Simulation summary

Task: estimate the r2SCAN meta-GGA result for cubic Mg24Tb5 (space group I-43m) (remark: 4f moments left out).
Answer: magnetic moment per formula unit 0.00 μB

Q: What does r2SCAN+rVV10 give for Ba2Rh2Sn (space group C2/c)?
A: The total spin moment is 0.00 μB/formula unit.

Q: What does r2SCAN meta-GGA give for cubic HfO6SrTaTl (space group F-43m)?
A: The net magnetic moment is 0.00 μB/formula unit.

Task: estimate the r2SCAN meta-GGA result for K16Na16(TeSeO2)(TeO3)15 (space group P1).
Answer: net magnetic moment 0.00 μB/formula unit

Task: estimate the DFT (PBEsol) result for cubic tricobalt tetraoxide (space group Fd-3m) (remark: in its own antiferromagnetic order).
Answer: total spin moment 0.00 μB/formula unit

Q: What does r2SCAN meta-GGA give for orthorhombic HfO4Sn (space group P2_12_12)?
A: The total magnetic moment per formula unit is 0.00 μB.

Task: estimate the r2SCAN meta-GGA result for orthorhombic LaOS (space group Cmce).
Answer: magnetic moment per formula unit 0.00 μB

Q: What does DFT (PBEsol) give for hexagonal Pt3U?
A: The net magnetic moment is 1.29 μB/formula unit.

Q: What does r2SCAN meta-GGA give for rhombohedral CrN2Nb (space group R-3m) (remark: another spin order may be lower)?
A: The magnetic moment is 1.93 μB/formula unit.

Q: What does r2SCAN meta-GGA give for cubic AsMn2Ni2Sb (space group F-43m)?
A: The total spin moment is 8.06 μB per formula unit.

Task: estimate the rev-vdW-DF2 result for A15 trichromium silicide.
Answer: net moment per formula unit 0.00 μB

Task: estimate the r2SCAN meta-GGA result for WAlB (space group Cmcm).
Answer: total magnetic moment per formula unit 0.00 μB

Q: What does MS0 give for tetragonal Co2MnTi (space group P4/mmm) (remark: doubtful)?
A: The total spin moment is 5.04 μB per formula unit.

Q: What does DFT (PBEsol) give for triclinic N9ScTi9 (space group P-1)?
A: The total spin moment is 0.00 μB/formula unit.

Q: What does PBE+U give for cubic Ag3F6Ni (space group Fm-3m) (remark: another spin order may be lower)?
A: The magnetic moment is 1.0 μB per formula unit.

Task: estimate the HSE06+D3 result for orthorhombic antimony selenide bromide (space group Pnma).
Answer: total magnetization 0.00 μB per formula unit